First-principles data

TiS2 (Pbca)
functional: DFT (PBEsol)
unit-cell volume: 398.1 Å³
number of formula units Z: 8

Al3BAs3Sb (Amm2, No. 38)
functional: PET-OMat-S (machine-learned potential)
cell volume V (16 atoms): 358.7 Å³

ScGa3Al4N8 (Cm, No. 8)
functional: MACE-MPA-0 (machine-learned potential)
cell volume V: 368.3 Å³
number of formula units Z: 2

Sc2BC2 (I4/mmm, No. 139)
functional: DFT (r2SCAN)
unit cell volume: 118.4 Å³
number of formula units Z: 2

platinum digermanide (Pnnm, No. 58)
functional: DFT (r2SCAN)
volume of the unit cell: 106.3 Å³
number of formula units Z: 2

calcium hydride (P-3m1, No. 164)
functional: HSE06+D3
volume of the conventional unit cell (Z = 1): 42.42 Å³
volume per atom: 14.14 Å³

Mg2MnH7 (Fmm2, No. 42)
functional: DFT (PBE)
conventional cell volume: 295.6 Å³
number of atoms in the cell: 40

Y2Al3Si2 (C2/m, No. 12)
functional: hybrid DFT (HSE06)
unit cell volume (14 atoms): 265.9 Å³
volume per atom: 19.00 Å³

TiMoS3 (P21/m, No. 11)
functional: DFT (r2SCAN)
unit-cell volume (Z = 2): 169.7 Å³

ordered Cd0.5Mg0.5SnO3 (R3, No. 146)
functional: MACE-MPA-0 (machine-learned potential)
unit-cell volume (hexagonal axes, 30 atoms): 375.3 Å³

KBrI2 (P63/mmc, No. 194)
functional: r²SCAN+D3(BJ)
cell volume V (Z = 2): 444.4 Å³

YBi2 (C2/m, No. 12)
functional: r²SCAN+rVV10
unit cell volume: 352.7 Å³
number of atoms in the cell: 12